First-principles data

r²SCAN+rVV10 predicts that RbAgAl₂I₈ in P-3, trigonal has an E_form of -0.86 eV per atom.

r²SCAN+rVV10 gives C₅H₅ClN₂ in P2₁/c, monoclinic an electron effective mass m* of 6.00 mₑ.

r²SCAN+SOC gives K₄VS₄ in P4₂/nmc, tetragonal a m_orb(V) for M ∥ c of -0.005 μB and a m_orb(V) for M ∥ a of -0.021 μB.

r²SCAN+rVV10 gives amorphous Ti₀.₅₈Nb₀.₂₃Bi₀.₁₄Si₀.₀₅O₂.₀₄₅ (remark: a learned potential made the glass) a harmonic lattice specific heat C_V at 500 K of 0.596 J/(g K) and a harmonic lattice specific heat C_V at 600 K of 0.618 J/(g K).

r2SCAN predicts that AgHg₂F₆ in P4₂/mnm, tetragonal has a distance to the convex hull of 56 meV per atom, an energy of cohesion of 2.47 eV per atom, a mass density of 7.24 g/cm³ and a formation energy per atom including spin-orbit coupling of -1.456 eV per atom.

PBEsol gives GeTeF₆ in R-3, rhombohedral (at 10 gigapascals) a mass density of 4.979 g/cm³, a mean nearest-neighbour distance of 2.076 Å, a shortest bond length from F to its first coordination sphere of 2.065 Å, a longest F bond length in the first coordination shell of 2.155 Å and a volume strain ε_V of -33.42 %.

r²SCAN+rVV10 gives TaNi₂TeSe in Pnma, orthorhombic a computed energy gap including spin-orbit interaction of 0.00 eV.

r2SCAN predicts that the (110) surface of Li4NpO5 in I4/m (ending in Li over O and Li) has a filled surface-state position with respect to the VB maximum of 0.13 eV and a directionally averaged tensile surface stress of -0.4 N/m.

r²SCAN+rVV10 predicts that Ge₂Te₂Se in Cmc2₁, orthorhombic (remark: has imaginary modes) has a lowest phonon frequency ω_min (imaginary shown as negative) of -34 cm⁻¹ and an upper limit of the phonon spectrum of 213 cm⁻¹.

r²SCAN+rVV10 gives Y4Bi3Se in Cmmm an electric field gradient V_zz at Se of 2.37 ×10²¹ V/m² and a selenium electric field gradient (EFG) asymmetry parameter of 0.11.

r²SCAN with HSE06 band edges gives the Bi vacancy in BiCdS₂Br in C2/m, monoclinic an emission bandwidth at room temperature for electron capture by a center of charge -2 of 0.52 eV.

r2SCAN gives BaZr(BO₃)₂ in R-3c, rhombohedral an in-plane (ab) hole effective mass of 2.6 mₑ and a hole mass parallel to the c-axis of 5.9 mₑ.

r2SCAN predicts that ZnHf₆N₃ in P2₁/m, monoclinic has a volume per atom of 15.2 Å3/atom.

r2SCAN predicts that Ag₃Au₂Zn₃ in Pmmm, orthorhombic has a wavelength at the reflectance minimum of 550 nm and a reflectivity at the bottom of the spectral dip of 71 %.

r²SCAN+rVV10 and r²SCAN gives BaLa₂S₄ in Pnma, orthorhombic a Fröhlich polaron constant α of conduction electrons of 1.89, a polaronic binding energy of a conduction electron of 66 meV, a conduction-band polaron mass of 0.96 mₑ, a Fröhlich α (holes) of 2.89, a hole polaron binding energy of 102 meV and a hole polaron effective mass of 3.0 mₑ.

r2SCAN predicts that BiMgO₂F in P4mm, tetragonal has an occupation n_6s per Bi atom of 1.7, a normalized first moment of the occupied Bi 6s projected density of states about the VBM of -7.72 eV, an occupation n_6p per Bi atom of 1.4, a normalized first moment of the occupied Bi 6p projected density of states about the VBM of -2.83 eV, an occupation n_2p per O atom of 5.2 and a normalized first moment of the occupied O 2p projected density of states about the VBM of -1.82 eV.